Simulation summary

Al2Ga2N3P (Cmm2)
functional: r2SCAN meta-GGA
lowest optical phonon at the zone centre (negative if imaginary): 156.4 cm⁻¹
mean linear thermal expansion coefficient at 300 K: 4.284 10⁻⁶/K
mean Grüneisen parameter at 300 K: 0.873
heat capacity at constant pressure at 300 K: 145.68 J/(mol K)
entropy at 298.15 K: 129.52 J/(mol K)

SrGeN2 (I-42d)
functional: DFT (PBEsol)
lowest optical phonon at the zone centre (negative if imaginary): 129.4 cm⁻¹
mean electronic relative permittivity: 5.796
mean linear thermal expansion coefficient at 300 K: 9.142 10⁻⁶/K
mean Grüneisen parameter at 300 K: 1.286
heat capacity at constant pressure at 300 K: 78.12 J/(mol K)
entropy at 298.15 K: 88.00 J/(mol K)

Sc3SnO (Pm-3m)
functional: DFT (PBEsol)
lowest optical phonon at the zone centre (negative if imaginary): 150.4 cm⁻¹
mean linear thermal expansion coefficient at 300 K: 12.65 10⁻⁶/K
mean Grüneisen parameter at 300 K: 1.837
heat capacity at constant pressure at 300 K: 118.35 J/(mol K)
entropy at 298.15 K: 150.00 J/(mol K)

Zr2PtRuSi2 (Pmn21)
functional: PET-OMAD-S (machine-learned potential)
lowest optical phonon at the zone centre (negative if imaginary): 96.17 cm⁻¹
mean linear thermal expansion coefficient at 300 K: 8.002 10⁻⁶/K
mean Grüneisen parameter at 300 K: 1.827
heat capacity at constant pressure at 300 K: 137.16 J/(mol K)
entropy at 298.15 K: 172.80 J/(mol K)

SiSn (Pnnm)
functional: PET-OMAD-S (machine-learned potential)
lowest optical phonon at the zone centre (negative if imaginary): 44.38 cm⁻¹
mean linear thermal expansion coefficient at 300 K: 4.029 10⁻⁶/K
mean Grüneisen parameter at 300 K: 0.502
heat capacity at constant pressure at 300 K: 44.96 J/(mol K)
entropy at 298.15 K: 65.12 J/(mol K)

LuTe (P-6m2)
functional: r2SCAN meta-GGA
lowest optical phonon at the zone centre (negative if imaginary): 131.8 cm⁻¹
mean linear thermal expansion coefficient at 300 K: 12.44 10⁻⁶/K
thermal expansion coefficient across the c axis at 300 K: 12.42 10⁻⁶/K
thermal expansion coefficient along the c axis at 300 K: 12.48 10⁻⁶/K
mean Grüneisen parameter at 300 K: 1.658
heat capacity at constant pressure at 300 K: 51.06 J/(mol K)

OsSbS (P21/c)
functional: PET-OMAD-S (machine-learned potential)
lowest optical phonon at the zone centre (negative if imaginary): 101.3 cm⁻¹
mean linear thermal expansion coefficient at 300 K: 5.640 10⁻⁶/K
mean Grüneisen parameter at 300 K: 1.251
heat capacity at constant pressure at 300 K: 67.62 J/(mol K)
entropy at 298.15 K: 81.75 J/(mol K)

In2Al3As5 (I-4m2)
functional: DFT (PBEsol)
lowest optical phonon at the zone centre (negative if imaginary): 49.04 cm⁻¹
mean linear thermal expansion coefficient at 300 K: 3.491 10⁻⁶/K
mean Grüneisen parameter at 300 K: 0.449
heat capacity at constant pressure at 300 K: 228.4 J/(mol K)
entropy at 298.15 K: 330.0 J/(mol K)

vaesite (NiS2)
functional: PET-OMAD-S (machine-learned potential)
lowest optical phonon at the zone centre (negative if imaginary): 126.8 cm⁻¹
mean linear thermal expansion coefficient at 300 K: 12.27 10⁻⁶/K
mean Grüneisen parameter at 300 K: 1.513
heat capacity at constant pressure at 300 K: 68.43 J/(mol K)
entropy at 298.15 K: 77.91 J/(mol K)
observed: heat capacity 70.6 J/(mol K) (298 K), standard entropy 72 J/(mol K) (298 K)

L12 Al3Nb
functional: r2SCAN meta-GGA
lowest optical phonon at the zone centre (negative if imaginary): 223.1 cm⁻¹
mean linear thermal expansion coefficient at 300 K: 10.70 10⁻⁶/K
mean Grüneisen parameter at 300 K: 1.810
heat capacity at constant pressure at 300 K: 91.12 J/(mol K)
entropy at 298.15 K: 97.84 J/(mol K)

fluorite CaF2
functional: PET-OMAD-S (machine-learned potential)
lowest optical phonon at the zone centre (negative if imaginary): 250.0 cm⁻¹
mean linear thermal expansion coefficient at 300 K: 19.35 10⁻⁶/K
mean Grüneisen parameter at 300 K: 1.767
heat capacity at constant pressure at 300 K: 67.83 J/(mol K)
entropy at 298.15 K: 69.48 J/(mol K)
observed: linear thermal expansion coefficient 19 10⁻⁶/K (approximate), Grüneisen parameter 1.83, heat capacity 68.7 J/(mol K) (fluorite, 298 K), standard entropy 68.9 J/(mol K) (fluorite, 298 K)

In4AsSb3 (P-4m2)
functional: DFT (PBEsol)
lowest optical phonon at the zone centre (negative if imaginary): 37.54 cm⁻¹
mean linear thermal expansion coefficient at 300 K: 5.356 10⁻⁶/K
mean Grüneisen parameter at 300 K: 0.599
heat capacity at constant pressure at 300 K: 193.44 J/(mol K)
entropy at 298.15 K: 346.16 J/(mol K)